compound, symmetry, case, theory, remark, result
monoclinic AlPt₂Sc₂, C2/c, -, DFT-r2SCAN, -, states at the Fermi level per eV per atom of its element (Sc 3d) 0.79; states at the Fermi level per eV per atom of its element (Pt 5d) 0.15; states at the Fermi level per eV per atom of its element (Al 3p) 0.52
rhombohedral CdPt₂Rb₂, R-3m, -, r2SCAN+rVV10, -, states at the Fermi level per eV per atom of its element (Pt 5d) 0.48; states at the Fermi level per eV per atom of its element (Cd 4d) 0.016
orthorhombic samarium chromite (SmCrO₃), Pnma, -, vdW-DF-cx, 4f moments left out, spin moment of Cr 2.21 μB
Al2Sn(BO3)2F2, I41/amd, at 300 K, DFT-r2SCAN, -, lattice thermal conductivity within one 100 nm grain (a) 2.7 W/(m K); lattice thermal conductivity within one 100 nm grain (b) 2.7 W/(m K); lattice thermal conductivity within one 100 nm grain (c) 2.3 W/(m K)
monoclinic B₂CdCu₂O₆, P2₁/c, -, DFT-r2SCAN, -, bulk over shear modulus 2.52; longitudinal sound speed 5.35 km/s; transverse sound speed 2.72 km/s; mean sound speed 3.05 km/s; Debye temperature 408 K; minimum lattice thermal conductivity 1.2 W/(m K)
Sn3Pb5O12, P1, +1% biaxial strain in the (001) plane, DFT-r2SCAN, without LO-TO splitting, highest zone-center phonon 618 cm-1
Bi2O2(SO3), P1, -, r2SCAN with spin–orbit coupling, -, "undoped conductivity over relaxation time (best conducting, 900 K) 5.9e-05 ×10¹⁸ per Ω m s; undoped conductivity over relaxation time (second, 900 K) 3.4e-05 ×10¹⁸ per Ω m s; undoped conductivity over relaxation time (third, 900 K) 1.9e-05 ×10¹⁸ per Ω m s"
triclinic La₂MgMoO₆, P-1, -, r2SCAN+U, -, nearest neighbours (Mo–O) 2.00 Å; nearest neighbours (Mg–O) 2.05 Å; nearest neighbours (La–O) 2.39 Å